First-principles data

At the r2SCAN with HSE06 band edges level, a largely disordered Ag3La gate electrode on a-ZrO2 (remark: a learned potential made the glass; doubtful) shows a p-type barrier height of 4.256 eV.
According to r2SCAN with hybrid band edges, amorphous Mg0.6Al0.4O0.87N0.22 on 4H-SiC (remark: a learned potential made the glass) has a valence-edge offset (barrier for holes) of 1.516 eV.
According to r2SCAN with HSE06 band edges, a crystalline Ta3Ru gate electrode on a-ZrO2, interfacial oxygen 4.5 nm⁻² (remark: a learned potential made the glass; doubtful) has a p-type barrier height of 3.873 eV.
According to r2SCAN with HSE06 band edges, a crystalline TiAlN2 gate electrode on a-HfO2, interfacial oxygen 2 nm⁻² (remark: a learned potential made the glass; doubtful) has a p-type barrier height of 4.037 eV.
According to r2SCAN with HSE06 band edges, a TaSi gate electrode on a-HfO2 (remark: a learned potential made the glass; doubtful) has a p-type barrier height of 3.86 eV.
According to r2SCAN with hybrid band edges, a-Dy2Sr2O5 on top of GaN (remark: a learned potential made the glass; 4f levels left out) has a valence-edge offset (barrier for holes) of 0.598 eV.
According to r2SCAN+rVV10 with HSE06 band edges, TiSi2(010) [Fddd] deposited on Bi2O3(10-1) (remark: this method failed a lab check: a barrier's change between two metals on one substrate) has a p-type barrier height of 2.09 eV.
At the r2SCAN with HSE06 band edges level, a NiSi gate electrode on a-HfSiO4 (remark: a learned potential made the glass; doubtful) shows a p-type barrier height of 4.424 eV.
According to r2SCAN with HSE06 band edges, a Co3Mo gate electrode on a-HfO2 (remark: a learned potential made the glass; doubtful) has a p-type barrier height of 3.688 eV.
At the r2SCAN with hybrid band edges level, a-Sc0.9Lu0.1O1.5 on top of GaN (remark: a learned potential made the glass) shows a valence-edge offset (barrier for holes) of 0.919 eV.
At the r2SCAN with HSE06 band edges level, a Cr3Pt gate electrode on a-Al2O3 (remark: a learned potential made the glass; doubtful) shows a p-type barrier height of 4.152 eV.
At the r2SCAN with hybrid band edges level, a-Ga0.8Si0.2O1.6 on top of GaN (remark: a learned potential made the glass) shows a valence-edge offset (barrier for holes) of 1.419 eV.
At the r2SCAN with HSE06 band edges level, Sc on amorphous ZrO2 (remark: a learned potential made the glass; doubtful) shows a p-type barrier height of 4.269 eV.
According to r2SCAN with HSE06 band edges, a Nb3Ba gate electrode on a-ZrO2 (remark: a learned potential made the glass; doubtful) has a p-type barrier height of 4.35 eV.
At the r2SCAN with HSE06 band edges level, a crystalline V gate electrode on a-ZrO2, interfacial oxygen 2 nm⁻² (remark: a learned potential made the glass; doubtful) shows a p-type barrier height of 4.244 eV.
At the r2SCAN with HSE06 band edges level, a Mg3Ir gate electrode on a-ZrO2 (remark: a learned potential made the glass; doubtful) shows a p-type barrier height of 4.35 eV.